Computed values

EuGe2-type CaSi2 by DFT-PBE -> in-plane ρλ product 30.22 10⁻¹⁶ Ω m², out-of-plane (c-axis) ρλ product 53.92 10⁻¹⁶ Ω m²
NbC (P-6m2), on the lattice of NbN by DFT-r2SCAN -> in-plane ρλ product 6.634 10⁻¹⁶ Ω m², out-of-plane (c-axis) ρλ product 7.633 10⁻¹⁶ Ω m²
Al2TaZr (P4/mmm) by DFT-r2SCAN -> in-plane ρλ product 11.34 10⁻¹⁶ Ω m², out-of-plane (c-axis) ρλ product 12.87 10⁻¹⁶ Ω m², isotropic Poisson ratio (VRH) 0.279, speed of sound (longitudinal, polycrystalline) 5.486 km s⁻¹, transverse sound velocity vt of the polycrystalline aggregate 3.039 km s⁻¹, Debye temperature ΘD from the average sound velocity 386.4 K
fcc Pd, -1.2% uniaxial strain along [001] by DFT-PBE -> in-plane ρλ product 4.294 10⁻¹⁶ Ω m², out-of-plane (c-axis) ρλ product 4.379 10⁻¹⁶ Ω m², strain energy 0.452 meV per atom, tension-positive uniaxial stress -0.899 GPa
white tin (Sn), at 6 GPa by DFT-r2SCAN -> in-plane ρλ product 8.029 10⁻¹⁶ Ω m², out-of-plane (c-axis) ρλ product 8.937 10⁻¹⁶ Ω m²
AgPt (I41/amd) by DFT-r2SCAN -> in-plane ρλ product 16.81 10⁻¹⁶ Ω m², out-of-plane (c-axis) ρλ product 12.15 10⁻¹⁶ Ω m²
AlB2-type YB2 (P6/mmm) by DFT-PBEsol -> in-plane ρλ product 10.13 10⁻¹⁶ Ω m², out-of-plane (c-axis) ρλ product 14.10 10⁻¹⁶ Ω m²
AlB2-type MoB2, at 16 GPa by DFT-r2SCAN -> in-plane ρλ product 5.374 10⁻¹⁶ Ω m², out-of-plane (c-axis) ρλ product 4.389 10⁻¹⁶ Ω m²